Simulation summary

* HfZrTiNi$_3$PdAs$_4$ [Pm]: DFT-r2SCAN stiffness matrix element C$_{11}$ 212 GPa, stiffness matrix element C$_{12}$ 102 GPa, stiffness matrix element C$_{13}$ 93.0 GPa, stiffness matrix element C$_{22}$ 226 GPa, stiffness matrix element C$_{23}$ 108 GPa, stiffness matrix element C$_{33}$ 264 GPa
* amorphous Si85B15 oxynitride with 6% N: r2SCAN+rVV10 (remark: a learned potential made the glass) mass density 2.200 g cm⁻³, Young's modulus (Y) 67.529 GPa, ⟨CN_cation⟩ 3.851, average bond length 1.600 Å, formation energy -2.770 eV/atom
* BaRhGa$_2$ [Pmmn]: DFT-r2SCAN formation energy -0.6 eV/atom
* Ca$_2$AgAu$_2$ [P4/mbm]: DFT-r2SCAN atomic volume 24 Å3/atom
* BaCa3Si10O6N12 [P1]: DFT-r2SCAN largest longitudinal component of the piezoelectric stress tensor in any direction 1.48 C/m2, hydrostatic charge coefficient d$_h$ (absolute value) 4.3 pC/N, largest longitudinal piezoelectric voltage constant 184 mV m/N, maximum piezoelectric coupling k² for the thickness mode 9.0 %, k²_max (thickness-shear mode) 44.0 %, highest transverse thin-film piezoelectric coefficient e$_{31}$,f 3.17 C/m2
* ordered Y$_3$CTe$_{1.5}$Se$_{0.5}$ [C2/m]: DFT-r2SCAN atomic volume 24 Å3/atom
* Sr$_3$In$_2$Si$_4$ [C2/m]: DFT-r2SCAN maximum ρλ over the transport axes 156 ×10⁻¹⁶ Ω m²
* Sc3TiSb4 [Cmmm]: DFT-r2SCAN density of states at the Fermi level 0.27 per eV per atom
* CrFe$_4$Rh [F-43m], Ni atom occupying a Rh lattice site, on 1 of 4 sublattice sites: DFT-r2SCAN electronic density of states near the Fermi level (within about 0.4 eV) 0.903 states/eV per atom, near-E$_F$ spin polarization 27.32 %, total spin moment per cell 62.02 μB, largest local magnetic moment (spin contribution) 3.319 μB
* Nd$_4$MgIr [F-43m]: DFT-r2SCAN TCR at 300 K 0.34 % per K, 77 K resistivity 42 μΩ·cm, 8 nm wire resistivity at 300 K along the best of three axes 240 μΩ·cm, current-weighted electron mean free path at 300 K 2.3 nm, Drude relaxation time at 300 K 8.2 fs, electronic contribution to the thermal conductivity at 300 K (Wiedemann–Franz law) 3.8 W m-1 K-1
* BaEr2S4 [Pnma]: DFT-HSE06 (remark: 4f levels left out) theoretical energy band gap 2.6 eV
* Ta3N5 [Cmcm], -1.5% uniaxial strain along [001]: DFT-HSE06 theoretical min. direct gap 2.424 eV
* Y$_6$Rh$_2$Bi [Immm]: DFT-r2SCAN theoretical E$_{gap}$ with SO coupling 0.00 eV
* RhTe$_2$/monolayer h-BN contact: r2SCAN+rVV10 work of separation without relaxation 0.258 J/m², vertical separation d$_z$ at the interface 3.613 Å, contact work function 5.176 eV, change in E$_{vac}$ after adding the 2D layer -0.247 eV
* TaV$_2$S$_5$Se [P3m1]: rVV10 C$_{13}$ 13.19 GPa, C$_{33}$ 49.15 GPa, C$_{44}$ 10.89 GPa, largest local magnetic moment (spin contribution) 0.837 μB, Poisson's ratio from the Hill-averaged bulk and shear moduli 0.266
* ordered Mg$_{0.75}$Zn$_{0.25}$O [Pm-3m], Al atom occupying a Mg lattice site, Δμ at the growth limit of lowest defect ΔH$_f$: r2SCAN with HSE06 band edges E$_f$(q = +1, E$_F$ = E$_{VBM}$) -1.72 eV, E$_f$(q = 0, E$_F$ = E$_{VBM}$) 2.46 eV